Computed values

| Crystal | Symmetry | Method | Result |
|---|---|---|---|
| Mn22RuB6 | Cm | r2SCAN | unit cell volume 655.4 Å³; number of formula units Z 2 |
| galena (PbS) | - | PBE | unit cell volume 216.8 Å³; number of formula units Z 4; volume per atom 27.10 Å³ |
| Hf2InN | P6_3/mmc | r2SCAN | unit cell volume 133.9 Å³; number of formula units Z 2 |
| Pt | - | PBE | unit cell volume (4 atoms) 62.76 Å³ |
| Fe2PtNi | Pmmm | EAM (force field) | unit cell volume (Z = 1) 47.31 Å³ |
| Cu4ZrS4 | I-42m | HSE12s | unit cell volume (18 atoms) 343.3 Å³ |
| Ba4SbTe2Cl | I4/mmm | PET-MAD-S 1.6 (machine-learned potential) | unit cell volume 678.0 Å³; number of atoms in the cell 16; volume per atom 42.37 Å³ |
| K4CuO4 | I-42m | r2SCAN | unit cell volume 437.4 Å³; number of atoms in the cell 18; volume per atom 24.30 Å³ |
| NbO2 | Pa-3 | PBEsol | unit cell volume (Z = 4) 127.3 Å³ |
| Ge2SbAlS5 | P3m1 | rev-vdW-DF2 | unit cell volume (Z = 1) 184.6 Å³ |
| MoPt8 | I4/mmm | r2SCAN | unit cell volume (18 atoms) 274.5 Å³; volume per atom 15.25 Å³ |
| HgGeSe | Pmn2_1 | PBEsol | unit cell volume (Z = 2) 149.1 Å³ |
| TlAlO2 | Fd-3m | r2SCAN | unit cell volume 516.1 Å³; number of formula units Z 8; volume per atom 16.13 Å³ |
| Ca6ZrSe8 | Fm-3m | r2SCAN+rVV10 | unit cell volume (60 atoms) 1610 Å³ |
| SnGe4C | I-4m2 | r2SCAN | unit cell volume (12 atoms) 247.5 Å³; volume per atom 20.63 Å³ |
| Rh2AsBi | P2_1/c | PBEsol | unit cell volume 289.0 Å³; number of atoms in the cell 16 |
| Mg2In2SeS4 | P-3m1 | r2SCAN+rVV10 | unit cell volume 206.3 Å³; number of atoms in the cell 9 |
| Ga2PN | P-4m2 | PET-OMAD-S (machine-learned potential) | unit cell volume (4 atoms) 61.41 Å³; volume per atom 15.35 Å³ |
| AgScGa | P63/mmc | r2SCAN+D3(BJ)-ATM | unit cell volume 108.7 Å³; number of atoms in the cell 6; volume per atom 18.12 Å³ |
| AgBiTe2 | R-3m | r2SCAN+rVV10 | unit cell volume (hexagonal axes) 348.4 Å³; number of atoms in the cell 12 |
| Cs4PdNiBi4 | C2/m | PBEsol | unit cell volume 772.9 Å³; number of formula units Z 2 |
| C8H10Cd2N4O10S | P-1 | r2SCAN+rVV10 | unit cell volume (Z = 2) 733.6 Å³ |
| SbAl4BAs6 | P3m1 | OFR2 | unit cell volume 271.8 Å³; number of atoms in the cell 12 |
| Co5Ga3 | Cmmm | PBEsol | unit cell volume (16 atoms) 179.5 Å³ |
| Ba2YCu3O8 | P4/mmm | r2SCAN | unit cell volume (14 atoms) 172.3 Å³; volume per atom 12.31 Å³ |
| RuSe2 | P-3m1 | r2SCAN+D3(BJ)-ATM | unit cell volume 58.31 Å³; number of formula units Z 1 |
| orthorhombic SrSnO3 | Pnma | HSE06 | unit cell volume 263.7 Å³; number of atoms in the cell 20 |
| In3Ga2N5 | I-4m2 | SevenNet-l3i5 (machine-learned potential) | unit cell volume 285.9 Å³; number of atoms in the cell 20 |
| Fe2CoPt | Immm | PET-OMat-S (machine-learned potential) | unit cell volume 102.0 Å³; number of formula units Z 2 |
| Ba3Sr | Cmmm | PBEsol | unit cell volume 451.5 Å³; number of formula units Z 2 |
| C18H22N4O4 | P-1 | r2SCAN+rVV10 | unit cell volume 414.2 Å³; number of atoms in the cell 48; volume per atom 8.630 Å³ |
| CuTaO3 | R-3c | r2SCAN+U | unit cell volume (hexagonal axes, Z = 6) 331.8 Å³ |